r2SCAN+rVV10 run on Ag₆AsCl₁₂ in R3̄ finished: energy above hull = 45 meV/atom, cohesive energy = 2.64 eV/atom, states at Fermi level = 0.32 per eV per atom, unenhanced Sommerfeld coefficient = 14.2 mJ/(mol K²), density = 4.36 g/cm³